DFT results

- BaCuMgTe3 (space group Cmcm): r²SCAN+rVV10 average partial charge on barium by Bader partitioning 1.38 e, average partial charge on copper by Bader partitioning 0.19 e, average partial charge on magnesium by Bader partitioning 1.64 e, average partial charge on tellurium by Bader partitioning -1.07 e
- Cu2AuAlSe4 (space group I-42m): DFT-r2SCAN average partial charge on copper by Bader partitioning 0.50 e, average partial charge on gold by Bader partitioning 0.10 e, average partial charge on aluminum by Bader partitioning 2.19 e, average partial charge on selenium by Bader partitioning -0.82 e
- La₃PI₃ (space group I4₁32): r²SCAN+rVV10 average partial charge on lanthanum by Bader partitioning 1.46 e, average partial charge on phosphorus by Bader partitioning -2.07 e, average partial charge on iodine by Bader partitioning -0.77 e
- Ca₅Ir₁₉P₁₂ (space group P-62m): DFT-r2SCAN average partial charge on calcium by Bader partitioning 1.40 e, average partial charge on iridium by Bader partitioning -0.37 e, average partial charge on phosphorus by Bader partitioning 0.00 e
- ScSe (space group P6₃/mmc): DFT-r2SCAN average partial charge on scandium by Bader partitioning 1.53 e, average partial charge on selenium by Bader partitioning -1.53 e
- Cu₂TiS₄ (space group Imma): DFT-r2SCAN average partial charge on copper by Bader partitioning 0.69 e, average partial charge on titanium by Bader partitioning 1.85 e, average partial charge on sulfur by Bader partitioning -0.81 e
- CoAl₂Cl₈ (space group C2/c): r²SCAN+U+rVV10 average partial charge on cobalt by Bader partitioning 1.28 e, average partial charge on aluminum by Bader partitioning 2.46 e, average partial charge on chlorine by Bader partitioning -0.77 e
- K₂SeS₂ (space group Cmc2₁): r²SCAN+rVV10 average partial charge on potassium by Bader partitioning 0.81 e, average partial charge on selenium by Bader partitioning 0.05 e, average partial charge on sulfur by Bader partitioning -0.84 e